Crystal	Symmetry	Method	Result
RhCa₂K₃O₆	No. 12	r2SCAN	mean Bader basin volume V_Bader of K 17.7 Å3; mean Bader basin volume V_Bader of Ca 11.7 Å3; mean Bader basin volume V_Bader of Rh 10.9 Å3; mean Bader basin volume V_Bader of O 14.6 Å3
Zn₂Y₃	No. 127	r2SCAN	mean Bader basin volume V_Bader of Y 20.8 Å3; mean Bader basin volume V_Bader of Zn 32.1 Å3
YLaSi	No. 129	r2SCAN	mean Bader basin volume V_Bader of La 28.3 Å3; mean Bader basin volume V_Bader of Y 19.3 Å3; mean Bader basin volume V_Bader of Si 37.4 Å3
Hf3TiSb2P2	P3m1	r2SCAN	mean Bader basin volume V_Bader of Hf 14.3 Å3; mean Bader basin volume V_Bader of Ti 10.7 Å3; mean Bader basin volume V_Bader of Sb 30.0 Å3; mean Bader basin volume V_Bader of P 22.9 Å3
CoLa₄Si	No. 2	r2SCAN	mean Bader basin volume V_Bader of La 29.7 Å3; mean Bader basin volume V_Bader of Co 22.2 Å3; mean Bader basin volume V_Bader of Si 35.2 Å3
Ca2Zn3Ge	Fmmm	r2SCAN	mean Bader basin volume V_Bader of Ca 14.1 Å3; mean Bader basin volume V_Bader of Zn 22.6 Å3; mean Bader basin volume V_Bader of Ge 29.6 Å3
Ga₃Zr₁₀Sb₃	No. 189	r2SCAN	mean Bader basin volume V_Bader of Zr 18.0 Å3; mean Bader basin volume V_Bader of Ga 24.6 Å3; mean Bader basin volume V_Bader of Sb 29.5 Å3
Au₂CdBr₈	No. 15	r²SCAN+rVV10	mean Bader basin volume V_Bader of Cd 17.0 Å3; mean Bader basin volume V_Bader of Au 21.4 Å3; mean Bader basin volume V_Bader of Br 34.2 Å3
Sn₂TlCl₅	No. 140	r²SCAN+rVV10	mean Bader basin volume V_Bader of Tl 29.3 Å3; mean Bader basin volume V_Bader of Sn 21.6 Å3; mean Bader basin volume V_Bader of Cl 28.9 Å3
Zr2Ru12Si7	P-6	r2SCAN	mean Bader basin volume V_Bader of Zr 14.2 Å3; mean Bader basin volume V_Bader of Ru 16.5 Å3; mean Bader basin volume V_Bader of Si 10.5 Å3
ZnAuRh	No. 194	r2SCAN	mean Bader basin volume V_Bader of Rh 16.2 Å3; mean Bader basin volume V_Bader of Au 17.6 Å3; mean Bader basin volume V_Bader of Zn 10.9 Å3
GaLi₃As₂	No. 72	r2SCAN	mean Bader basin volume V_Bader of Li 4.0 Å3; mean Bader basin volume V_Bader of Ga 16.5 Å3; mean Bader basin volume V_Bader of As 39.8 Å3
Co₂Bi₂O₇	No. 227	r²SCAN+U	mean Bader basin volume V_Bader of Bi 15.1 Å3; mean Bader basin volume V_Bader of Co 7.4 Å3; mean Bader basin volume V_Bader of O 11.2 Å3
Bi₂Au₃Sb₂	No. 12	r²SCAN+rVV10	mean Bader basin volume V_Bader of Au 24.0 Å3; mean Bader basin volume V_Bader of Bi 27.4 Å3; mean Bader basin volume V_Bader of Sb 26.9 Å3
Li2(N2H4)(BH4)2	P212121	r²SCAN+rVV10	mean Bader basin volume V_Bader of Li 3.4 Å3; mean Bader basin volume V_Bader of B 3.8 Å3; mean Bader basin volume V_Bader of N 14.5 Å3; mean Bader basin volume V_Bader of H 8.1 Å3
Ir₄MgLa₂Si₃	No. 115	r2SCAN	mean Bader basin volume V_Bader of La 19.7 Å3; mean Bader basin volume V_Bader of Mg 5.4 Å3; mean Bader basin volume V_Bader of Ir 24.4 Å3; mean Bader basin volume V_Bader of Si 12.7 Å3
CoTb₇I₁₂	No. 148	r²SCAN+rVV10	mean Bader basin volume V_Bader of Tb 19.1 Å3; mean Bader basin volume V_Bader of Co 30.4 Å3; mean Bader basin volume V_Bader of I 46.8 Å3
SnPd₈V₂	No. 12	r2SCAN	mean Bader basin volume V_Bader of V 10.3 Å3; mean Bader basin volume V_Bader of Pd 16.3 Å3; mean Bader basin volume V_Bader of Sn 15.6 Å3
Bi₂TmLi₃Se₆	No. 12	r2SCAN	mean Bader basin volume V_Bader of Li 4.2 Å3; mean Bader basin volume V_Bader of Tm 15.3 Å3; mean Bader basin volume V_Bader of Bi 22.8 Å3; mean Bader basin volume V_Bader of Se 35.3 Å3
C₁₁H₉N₃	No. 2	r²SCAN+rVV10	mean Bader basin volume V_Bader of C 9.5 Å3; mean Bader basin volume V_Bader of H 6.1 Å3; mean Bader basin volume V_Bader of N 18.9 Å3
NiTeS	No. 156	r²SCAN+rVV10	mean Bader basin volume V_Bader of Ni 11.0 Å3; mean Bader basin volume V_Bader of Te 24.5 Å3; mean Bader basin volume V_Bader of S 20.2 Å3
AuHgF₅	No. 2	r²SCAN+rVV10	mean Bader basin volume V_Bader of Hg 17.2 Å3; mean Bader basin volume V_Bader of Au 17.4 Å3; mean Bader basin volume V_Bader of F 11.9 Å3
Ruddlesden–Popper TiPrNaO₄	-	r2SCAN	mean Bader basin volume V_Bader of Na 9.0 Å3; mean Bader basin volume V_Bader of Pr 16.4 Å3; mean Bader basin volume V_Bader of Ti 7.1 Å3; mean Bader basin volume V_Bader of O 14.7 Å3
RbKTeSe4	Cm	r²SCAN+rVV10	mean Bader basin volume V_Bader of Rb 26.6 Å3; mean Bader basin volume V_Bader of K 21.9 Å3; mean Bader basin volume V_Bader of Te 34.2 Å3; mean Bader basin volume V_Bader of Se 33.2 Å3